{"formula": "SrAsS3", "sg": "P1", "xc": "r2SCAN+rVV10", "cell volume V [Å³]": 275.1, "number of formula units Z": 2}
{"formula": "MnAl3", "sg": "I4/mmm, tetragonal", "xc": "r2SCAN meta-GGA", "unit-cell volume (Z = 2) [Å³]": 115.0}